DFT-r2SCAN run on Ca3Ga4Al7 [C2/m] (remark: metallic, and in good metals electrons carry most of the heat) finished: Pugh's ratio B/G = 1.54, speed of sound (longitudinal) = 5.79 km s⁻¹, S-wave velocity VS = 3.42 km s⁻¹, mean sound speed = 3.78 km s⁻¹, θD = 419 K, κph,min = 0.97 W/m·K
r²SCAN+rVV10 run on Ni2ZrTe3 [P21/m] (remark: metallic, and in good metals electrons carry most of the heat) finished: Pugh's ratio B/G = 2.01, speed of sound (longitudinal) = 2.81 km s⁻¹, S-wave velocity VS = 1.54 km s⁻¹, mean sound speed = 1.72 km s⁻¹, θD = 177 K, κph,min = 0.39 W/m·K
DFT-r2SCAN run on TaNb5C4 [C2/m] (remark: metallic, and in good metals electrons carry most of the heat) finished: Pugh's ratio B/G = 1.80, speed of sound (longitudinal) = 7.03 km s⁻¹, S-wave velocity VS = 3.98 km s⁻¹, mean sound speed = 4.42 km s⁻¹, θD = 559 K, κph,min = 1.5 W/m·K
DFT-r2SCAN run on LaAgPb [P63mc] (remark: metallic, and in good metals electrons carry most of the heat) finished: Pugh's ratio B/G = 1.82, speed of sound (longitudinal) = 3.46 km s⁻¹, S-wave velocity VS = 1.95 km s⁻¹, mean sound speed = 2.17 km s⁻¹, θD = 213 K, κph,min = 0.45 W/m·K
DFT-r2SCAN run on YAuGa [Imm2] (remark: metallic, and in good metals electrons carry most of the heat) finished: Pugh's ratio B/G = 1.83, speed of sound (longitudinal) = 4.25 km s⁻¹, S-wave velocity VS = 2.39 km s⁻¹, mean sound speed = 2.66 km s⁻¹, θD = 289 K, κph,min = 0.67 W/m·K
r²SCAN+rVV10 run on Ca3SnSe4 [P4/mmm] finished: Pugh's ratio B/G = 1.62, speed of sound (longitudinal) = 4.74 km s⁻¹, S-wave velocity VS = 2.76 km s⁻¹, mean sound speed = 3.06 km s⁻¹, θD = 307 K, κph,min = 0.65 W/m·K
DFT-r2SCAN run on Y5IrCu4 [P4/mmm] (remark: metallic, and in good metals electrons carry most of the heat) finished: Pugh's ratio B/G = 2.42, speed of sound (longitudinal) = 4.22 km s⁻¹, S-wave velocity VS = 2.18 km s⁻¹, mean sound speed = 2.44 km s⁻¹, θD = 264 K, κph,min = 0.63 W/m·K
r²SCAN+rVV10 run on La7Bi3N2 [I4/mmm] (remark: metallic, and in good metals electrons carry most of the heat) finished: Pugh's ratio B/G = 2.03, speed of sound (longitudinal) = 3.67 km s⁻¹, S-wave velocity VS = 2.00 km s⁻¹, mean sound speed = 2.23 km s⁻¹, θD = 217 K, κph,min = 0.46 W/m·K
r²SCAN+rVV10 run on BaMg2P2 [Fddd] finished: Pugh's ratio B/G = 2.69, speed of sound (longitudinal) = 4.98 km s⁻¹, S-wave velocity VS = 2.48 km s⁻¹, mean sound speed = 2.79 km s⁻¹, θD = 283 K, κph,min = 0.64 W/m·K
r²SCAN+rVV10 run on InTeI [P21/c] finished: Pugh's ratio B/G = 2.23, speed of sound (longitudinal) = 2.16 km s⁻¹, S-wave velocity VS = 1.14 km s⁻¹, mean sound speed = 1.28 km s⁻¹, θD = 112 K, κph,min = 0.21 W/m·K
DFT-r2SCAN run on ZnGaON [Pmc21] finished: Pugh's ratio B/G = 2.33, speed of sound (longitudinal) = 6.69 km s⁻¹, S-wave velocity VS = 3.50 km s⁻¹, mean sound speed = 3.91 km s⁻¹, θD = 514 K, κph,min = 1.5 W/m·K
DFT-r2SCAN run on NaGdFeH6 [F-43m] finished: Pugh's ratio B/G = 1.44, speed of sound (longitudinal) = 5.28 km s⁻¹, S-wave velocity VS = 3.17 km s⁻¹, mean sound speed = 3.51 km s⁻¹, θD = 504 K, κph,min = 1.5 W/m·K
r²SCAN+U run on Ag3MnF8 [R-3] (remark: metallic, and in good metals electrons carry most of the heat) finished: Pugh's ratio B/G = 5.06, speed of sound (longitudinal) = 3.91 km s⁻¹, S-wave velocity VS = 1.54 km s⁻¹, mean sound speed = 1.75 km s⁻¹, θD = 219 K, κph,min = 0.69 W/m·K
DFT-r2SCAN run on Ti4NiGaN2 [P-6m2] (remark: metallic, and in good metals electrons carry most of the heat) finished: Pugh's ratio B/G = 2.01, speed of sound (longitudinal) = 7.20 km s⁻¹, S-wave velocity VS = 3.94 km s⁻¹, mean sound speed = 4.39 km s⁻¹, θD = 566 K, κph,min = 1.6 W/m·K
DFT-r2SCAN run on MgAu4Al2 [P63/mmc] (remark: metallic, and in good metals electrons carry most of the heat) finished: Pugh's ratio B/G = 4.91, speed of sound (longitudinal) = 3.60 km s⁻¹, S-wave velocity VS = 1.44 km s⁻¹, mean sound speed = 1.63 km s⁻¹, θD = 189 K, κph,min = 0.55 W/m·K
DFT-r2SCAN run on CaRh2Sn [Fm-3m] (remark: metallic, and in good metals electrons carry most of the heat) finished: Pugh's ratio B/G = 2.24, speed of sound (longitudinal) = 4.91 km s⁻¹, S-wave velocity VS = 2.60 km s⁻¹, mean sound speed = 2.90 km s⁻¹, θD = 333 K, κph,min = 0.83 W/m·K